Simulation summary

formula	method	remark	result
tetragonal Ni3P(110) contact to cubic LiF(100)	r²SCAN+rVV10 with HSE06 band edges	this method failed a lab check: a barrier's change between two metals on one substrate	electron Schottky barrier 6.55 eV; hole Schottky barrier 5.30 eV
Mg5Ga2/Ge(110) Schottky junction	r²SCAN with HSE06 band edges	this method failed its lab check	electron Schottky barrier 0.63 eV
ScIr2/α-Ga2O3(0001) Schottky junction	r²SCAN with HSE06 band edges	this method failed its lab check	electron Schottky barrier 0.13 eV; hole Schottky barrier 4.49 eV
a-Si0.8Hf0.2O1.22N0.52 in contact with GaN	r²SCAN with hybrid band edges	a learned potential made the glass; this method failed a lab check: barrier for electrons	ΔE_c (Si0.8Hf0.2O1.22N0.52 relative to GaN) 2.654 eV
cubic Ir(110) contact to monoclinic Cu2SiSe3(010)	r²SCAN+rVV10 with HSE06 band edges	this method failed a lab check: a barrier's change between two metals on one substrate	electron Schottky barrier 0.656 eV; hole Schottky barrier 0.757 eV
V3Ge/Ge(100) Schottky junction	r²SCAN with HSE06 band edges	-	electron Schottky barrier 0.578 eV; hole Schottky barrier 0.0748 eV
cubic ZrRu(110) contact to rhombohedral CaSnO3(10-14)	r²SCAN+rVV10 with HSE06 band edges	this method failed a lab check: a barrier's change between two metals on one substrate	electron Schottky barrier 0.237 eV; hole Schottky barrier 4.57 eV
Sc5Si3 on Si(001), with segregated Hf	r²SCAN with HSE06 band edges	this method failed its lab check	electron Schottky barrier 0.15 eV; hole Schottky barrier 0.97 eV